Simulation summary

EAM (force field) predicts that TiPt₂Al (space group No. 123) (remark: doubtful: it relaxed to a cell whose proportions differ from the given one's by over 8%) has a volume of the conventional unit cell of 62.24 Å³, a number of atoms in the cell of 4 and a volume per atom of 15.56 Å³. MACE-MPA-0 (machine-learned potential) gives VPdSi (space group No. 129) a cell volume V (Z = 2) of 85.15 Å³ and a volume per atom of 14.19 Å³.